We ran r2SCAN on CrTaHf in Imma and found that its imaginary dielectric function ε2 (interband only) at 0.5 eV is 67, its imaginary dielectric function ε2 (interband only) at 0.75 eV is 39, its imaginary dielectric function ε2 (interband only) at 1 eV is 31, its imaginary dielectric function ε2 (interband only) at 1.25 eV is 34, its imaginary dielectric function ε2 (interband only) at 1.5 eV is 38 and its imaginary dielectric function ε2 (interband only) at 2 eV is 31.

When In₂Ca₅Si₂ in Cmce is calculated with r2SCAN, the imaginary dielectric function ε2 (interband only) at 0.5 eV is 37, the imaginary dielectric function ε2 (interband only) at 0.75 eV is 41, the imaginary dielectric function ε2 (interband only) at 1 eV is 22, the imaginary dielectric function ε2 (interband only) at 1.25 eV is 13, the imaginary dielectric function ε2 (interband only) at 1.5 eV is 13 and the imaginary dielectric function ε2 (interband only) at 2 eV is 12.